Simulation summary

## Hf₂ZrCo₂Pd₂As₄ [Pm]
r2SCAN meta-GGA results
C46: 9.0 GPa

## amorphous Ge–Si–Te–Se (22 at.% Ge, 20 at.% Si, 51 at.% Te and 7 at.% Se)
r²SCAN with HSE06's shift results
remark: a learned potential made the glass; this method failed a lab check: Tauc gap, between like materials
computed Tauc-plot optical bandgap: 1.04 eV

## HoAgTe₂ [P-42₁m]
r²SCAN+rVV10 results
nearest-neighbour bond length d(Ag–Te): 2.87 Å
nearest-neighbour bond length d(Ho–Te): 3.00 Å

## 1L-MoS₂/1L-In2Se3-tet
r²SCAN+rVV10 with HSE06 band edges results
remark: this method failed a lab check: barrier for holes
VBO (In₂Se₃-tet − MoS₂): 0.747 eV

## C₂H₆SeSCl₂ [P2₁]
r²SCAN+rVV10 and r²SCAN results
Fröhlich polaron coupling constant for holes: 9.10
mean polar LO phonon energy: 22 meV

## NaLi₂Ag₃C₆ [R32]
HSE06 hybrid DFT results
computed VBM–CBM gap: 2.83 eV

## Mg₂CdSnSe₄ [Pmm2]
GGA-PBEsol results
DOS within ~0.4 eV of E_F: 0.099 states/eV per atom

## Mg₆Pt₅Ga [Immm]
r2SCAN meta-GGA results
ΔH_f: -0.78 eV atom⁻¹

## Y8TiN6 [R-3]
r2SCAN meta-GGA results
rigidity modulus: 50 GPa
tensile modulus: 127 GPa

## La3Ag4Sn4 [Immm]
r2SCAN meta-GGA results
plasma energy: 2.73 eV
r.m.s. Fermi speed: 5.50 ×10⁵ m/s
bulk resistivity × electron mean free path: 38.2 ×10⁻¹⁶ Ω m²
minimum plasma frequency: 2.13 eV
Drude plasma energy (maximum over directions): 3.38 eV
resistivity × MFP along the best axis: 26.4 ×10⁻¹⁶ Ω m²

## NaCa₂Si₃O₈(OH) [P-1], missing H atom (v_H)
r²SCAN with HSE06 band edges results
ZPL position for electron capture by a center of charge 0: 4.90 eV
d_FC (electron capture, initial charge state 0): 1.33 eV
average phonon energy ⟨ħω⟩ for electron trapping at a defect of charge 0: 84 meV
lower bound on the Huang–Rhys factor S for electron capture in charge state 0: 15.7
classical barrier height E_b for radiationless electron capture at defect charge 0: 2.41 eV
peak emission energy E_em for electron capture at charge 0 (if radiative): 3.58 eV

## In₂Ga₃AlAs₆ [Pmm2]
GGA-PBEsol results
lowest ω_opt(Γ) (< 0 if imaginary): 44.73 cm^-1
average κ_L at room temperature: 14.78 W/(m·K)
isotropic average of the lattice thermal conductivity tensor at room temperature in the absence of isotopic disorder: 14.86 W/(m·K)

## CsSO₃Cl [P2₁/c]
r2SCAN meta-GGA results
computed VBM–CBM gap: 4.99 eV

## Ba₂VO₃H [Immm]
GGA-PBEsol results
remark: doubtful: two programs disagree under PBEsol
maximum spin magnetic moment on a single atom: 1.270 Bohr magnetons

## LaBiO₃ [Pnma], at 600 K
r2SCAN meta-GGA results
κ_ph ∥ a: 1.8 W/(m·K)
lattice thermal conductivity along [010]: 2.0 W/(m·K)
lattice thermal conductivity along the c axis: 1.9 W/(m·K)

## NbTeSe2 [P2/m]
r²SCAN+rVV10 results
ΔH_f: -0.65 eV atom⁻¹

## NaCuO2 [Pnnm], temperature: 300
Boltzmann equation in PET-MAD, on a structure that the potential relaxed and DFT didn't results
orientationally averaged κ_ph at room temperature from the BTE with MLIP force constants: 13.15 W/(m·K)
κ_L along the highest-κ_L direction (BTE, MLIP, 300 K): 30.05 W/(m·K)
lowest principal lattice thermal conductivity (LTC) at room temperature from a phonon BTE calculation with a machine learning potential (MLP): 4.23 W/(m·K)
ratio of maximum to minimum directional lattice thermal conductivity at room temperature from the Boltzmann transport equation with a machine learning interatomic potential: 7.10
κ_L,avg (300 K, isotopically pure, BTE, MLIP): 13.29 W/(m·K)
mean ratio of phonon linewidth to phonon frequency at room temperature from the Boltzmann equation with MLIP force constants: 2.48 %

## Ca₂Mn₃O₈ [C2/m], temperature: 300
Boltzmann equation in PET-OMat, on a structure that the potential relaxed and DFT didn't results
orientationally averaged κ_ph at room temperature from the BTE with MLIP force constants: 13.29 W/(m·K)
κ_L along the highest-κ_L direction (BTE, MLIP, 300 K): 16.06 W/(m·K)
lowest principal lattice thermal conductivity (LTC) at room temperature from a phonon BTE calculation with a machine learning potential (MLP): 8.86 W/(m·K)
ratio of maximum to minimum directional lattice thermal conductivity at room temperature from the Boltzmann transport equation with a machine learning interatomic potential: 1.81
κ_L,avg (300 K, isotopically pure, BTE, MLIP): 13.39 W/(m·K)
mean ratio of phonon linewidth to phonon frequency at room temperature from the Boltzmann equation with MLIP force constants: 0.92 %

## LiAlCl4 [P21/c], electrons
r²SCAN + spin-orbit coupling results
maximum PF/τ at room temperature: 2.9 ×10¹⁰ W/(m K² s)
maximum PF/τ at 600 K: 7.9 ×10¹⁰ W/(m K² s)
maximum PF/τ at 900 K: 13 ×10¹⁰ W/(m K² s)

## CrNbCN [P4/mmm], +1.6% biaxial strain in the (001) plane
SevenNet-l3i5 (machine-learned potential) results
volume: 10.4 A^3/atom

## Li2AgSbS4 [I-42m]
r2SCAN meta-GGA results
effective mass of electrons: 0.32 m_e

## WPt₄Ag₃ [I4/mmm]
HSE06 hybrid DFT results
remark: doubtful: it includes the strain energy of another functional's geometry
ΔH_f: -0.03 eV atom⁻¹

## C21H17NO [Pc]
r²SCAN+rVV10 results
average QTAIM atomic volume of C: 10.5 Å³
average QTAIM atomic volume of H: 6.3 Å³
average QTAIM atomic volume of O: 17.7 Å³
average QTAIM atomic volume of N: 11.7 Å³

## ThNiSn [F-43m], at 600 K
r2SCAN meta-GGA results
phonon thermal conductivity: 3.1 W/(m·K)
lattice thermal conductivity without isotope scattering: 3.2 W/(m·K)
lattice contribution to the thermal conductivity with 100 nm grains: 2.6 W/(m·K)
thermal diffusivity α (lattice only): 1.8 mm²/s
C_V: 1.75 MJ/(m³ K)
heat-capacity-weighted anharmonic linewidth (% of frequency): 2.9